Simulation summary

HSE run on orthorhombic Be₃P₂ (beryllium phosphide) (Ibam, no. 72) finished: complexity factor of the holes in HSE06 = 0.9, hole mass in HSE06, in the lightest direction = 0.25 mₑ, hole mass in HSE06, in the heaviest direction = 0.32 mₑ, least vertical distance from the holes' band to the next, near its edge, in HSE06 = 0.39 eV, assured complexity factor of the holes in HSE06 = 0.9, assured density-of-states mass of the holes in HSE06 = 0.25 mₑ